compound, symmetry, method, remark, result
Sr₁₆ZnCo₇Nb₈O₄₈, "Fm3̄m, no. 225", r²SCAN+U, -, magnetic moment 1.00 μB/formula unit
CeCoIn₅, "P4/mmm, no. 123", PBE0, in its own antiferromagnetic order, magnetic moment per formula unit 0.00 μB
Tm₅Pt₄, "Pnma, no. 62", DFT-r2SCAN, 4f moments left out, magnetic moment 0.00 μB per formula unit
GdAu, "Pnma, no. 62", DFT-r2SCAN, -, net moment 0.00 μB/formula unit
TaMnIr₂, "P4/mmm, no. 123", WC, other calculations of this phase find no net moment, magnetic moment 1.78 μB/formula unit
SrMnO3, P63mc, r²SCAN+U, -, magnetic moment 0.00 μB per formula unit
GdTe₃, "Cmcm, no. 63", HSE06+D3(BJ), other calculations of this phase find no net moment, net moment per formula unit 6.98 μB
L21 TaCo₂Al, -, PBEsol+SOC, -, total magnetic moment 1.94 μB per formula unit
Ni₂InAlO₅, "Pmma, no. 51", r²SCAN+U, -, total spin moment 0.00 μB per formula unit
ScFeIn₅, "P4/mmm, no. 123", DFT-r2SCAN, -, magnetic moment 0.00 μB/formula unit
ZrNbSb, "I4/mmm, no. 139", DFT-r2SCAN, -, magnetic moment per formula unit 0.00 μB
SiSe, "Cmc2₁, no. 36", optB86b-vdW, -, magnetic moment 0.00 μB per formula unit